Ga0.5Sc0.5TaO4 in P2/c, random solid solution by HSE06 => E_c(k ≈ (0.12, 0, 0.36)) − E_VBM 5.51 eV, E_c(k ≈ (0.29, 0.49, 0.35)) − E_VBM 5.77 eV, E_c(k ≈ (0.05, 0.5, 0.34)) − E_VBM 5.80 eV, E_c(k ≈ (0.36, 0, −0.39)) − E_VBM 5.86 eV, E_c(k ≈ (0.3, 0, 0.18)) − E_VBM 5.95 eV
(Bi0.375Sb0.625)2S3 in Pnma, random solid solution by HSE06 => E_c(k ≈ (0, 0.26, 0)) − E_VBM 2.09 eV, E_c(k ≈ (0.33, 0, 0)) − E_VBM 2.27 eV